First-principles data

Within HSE, an O self-interstitial (O<sub>i</sub>) in amorphous O<sub>71.43</sub>Ta<sub>28.57</sub> (mean across sites) (remark: this method failed its lab check; a learned potential made the glass) is found to have a (0/+1) defect level above the top of the valence band of 1.85 eV, a donor ionization energy (0/+1) of 3.03 eV, an acceptor ionization energy (−1/0) of 2.44 eV, a (−1/0) defect level below the bottom of the conduction band of 2.45 eV, a (−2/−1) defect level above the top of the valence band of 1.61 eV and a (−2/−1) defect level below the bottom of the conduction band of 3.28 eV.
TaCaSbO<sub>6</sub> [P-31c] (evaluated at temperature T = 600 K) was studied in r²SCAN, where its median mean free path of heat-carrying phonons equals 15 nm, its median group velocity v<sub>g</sub> of the heat carriers equals 2.9 km/s and its median heat-carrier lifetime equals 5.4 ps.
Within r2SCAN shifted to the HSE06 gap, cesium oxotetrafluorovanadate(V) [Pnma] is found to have a static index of refraction (electronic only) of 1.63, an ion-clamped dielectric constant of 2.66, a refractive index at 589 nm of 1.65, an optical birefringence (λ → ∞) of 0.081, a Δn at 589 nm of 0.087 and a V-number of 39.
Within HSE, C12H18Cu4I4N4 [P-1] is found to have a calculated bandgap of 3.81 eV.
Within r²SCAN, Cu<sub>3</sub>Pd<sub>4</sub>Mg [P4/mmm] is found to have an optical dielectric constant (real part, 633 nm) of -9.3 and an ε″(633 nm) of 20.
Within rVV10, C10Br8N2 [P21/c] (at 2 GPa) is found to have a lowest zone-center optical phonon frequency (negative if imaginary) of 27.65 cm^-1.
Within r²SCAN, a random alloy of ZnGaRhO<sub>4</sub> [Fd-3m] is found to have an average Ga–O bond length of 1.99 Å and an average Rh–O bond length of 2.04 Å.
Within r²SCAN, Mo<sub>2</sub>Nb<sub>6</sub>Hf [C2/m] is found to have a ratio of absorption cross-section to particle volume for a small sphere suspended in water at wavelengths of 400 to 700 nm of 12 μm²/μm³ and a ratio of absorption cross-section to particle volume for a small sphere suspended in water at wavelengths of 700 to 1350 nm of 4.0 μm²/μm³.
Within r²SCAN, PbK<sub>2</sub>P<sub>4</sub>O<sub>12</sub> [I-4] is found to have a formation energy of -2.34 eV/atom.
SrIrGeSi2 [I4mm] was studied in r²SCAN, where its bare plasma frequency ω<sub>pl</sub> equals 4.05 eV, its v<sub>F</sub>,rms equals 5.82 ×10⁵ m/s, its ρλ equals 18.6 ×10⁻¹⁶ Ω m², its minimum plasma frequency equals 3.81 eV, its ω<sub>p</sub>,max equals 4.48 eV and its electrical resistivity times electron mean free path (ρ·λ) for transport along the best axis equals 15.2 ×10⁻¹⁶ Ω m².
Y<sub>6</sub>Ge<sub>2</sub>PTe<sub>3</sub> [C2/m] was studied in r2SCAN+rVV10, where its resistivity–mean free path product along the worst axis equals 48.9 ×10⁻¹⁶ Ω m².
Within GGA-PBEsol, a neutral W-on-Mo antisite (W<sub>Mo</sub>) in MoW<sub>7</sub> [Im-3m] (32 atoms per supercell) is found to have a near-Fermi-level density of states (DOS, window half-width ≈ 0.4 eV) of 0.490 states/eV per atom.
Within r2SCAN+rVV10, HgNaAs [P6<sub>3</sub>mc] is found to have a formation energy of -0.34 eV/atom.
Mo<sub>2</sub>SSe<sub>2</sub>Te [Pm] (biaxially strained by +1% in the (001) plane) was studied in HSE06+D3, where its calculated direct band gap equals 1.856 eV, its strain energy per atom equals 2.713 meV per atom and its average in-plane stress (tensile positive) equals 2.191 GPa.
Fm-3m K2SnCl6(110) on I-42d CuInSe2(110) was studied in r2SCAN+rVV10 with HSE06 band edges, where its valence band offset E<sub>v</sub>(K<sub>2</sub>SnCl<sub>6</sub>) − E<sub>v</sub>(CuInSe<sub>2</sub>) equals -3.16 eV and its conduction band offset E<sub>c</sub>(K<sub>2</sub>SnCl<sub>6</sub>) − E<sub>c</sub>(CuInSe<sub>2</sub>) equals -0.208 eV.
FeMn<sub>2</sub>Li<sub>3</sub>O<sub>6</sub> [C2/m] was studied in HSE, where its calculated bandgap equals 2.01 eV.